First-principles data

PBEsol predicts that Ce<sub>4</sub>N<sub>2</sub>Se<sub>3</sub> (C2/c, monoclinic) has a magnetic moment of 3.34 μB/formula unit.

r2SCAN predicts that CsRb<sub>2</sub>As (Pmmn, orthorhombic) has a magnetic moment of 0.00 μB/formula unit.